{"formula": "tetragonal ordered Cd0.5Hg0.5Te", "sg": "No. 115", "xc": "WC", "remark": "doubtful: it includes the strain energy of another functional's geometry", "energy of mixing ΔE_mix (reference states: CdTe and HgTe, both in space group F-43m) [meV atom⁻¹]": 4.525}